Computed values

formula & symmetry & system & theory & surface energy per unit area [J/m2] \\
\hline
hexagonal In2TeSe & P-6m2 & (0001)-oriented surface & r2SCAN meta-GGA & 0.03 \\
hexagonal HfBe2 & P6/mmm & (0001)-oriented surface & r2SCAN+rVV10 & 2.69 \\
tetragonal ZrCuSiAs & P4/nmm & (110)-oriented surface & r2SCAN meta-GGA & 1.54 \\
Hg2MoO4 & P2/c & (10-2) surface & r2SCAN meta-GGA & 0.18 \\
hexagonal SrBe3O4 & P-62c & (10-11)-oriented surface & r2SCAN meta-GGA & 1.32 \\
tetragonal MoCrRu4ZnAl & P4/mmm & (111)-oriented surface & GGA-PBEsol & 2.87 \\
orthorhombic Sc5ZrRu6 & Immm & (001)-oriented surface, 20.2 Å thick film & r2SCAN meta-GGA & 2.03 \\
tetragonal Ti5Mo3 & P4/mmm & (110)-oriented surface, 4.5 Å thick film & PET-OMAD-S (machine-learned potential) & 2.07 \\